1. hexagonal Ga<sub>6</sub>Rh<sub>4</sub>La (P-6m2, hexagonal): DFT (r2SCAN) V/N 16.6 Å^3/atom
2. trigonal Au<sub>2</sub>RhMg<sub>6</sub> (P-3m1, trigonal): DFT (r2SCAN) main component V<sub>zz</sub> of the EFG tensor at Rh 1.21 ×10²¹ V/m², EFG asymmetry parameter η at the Rh site 0.00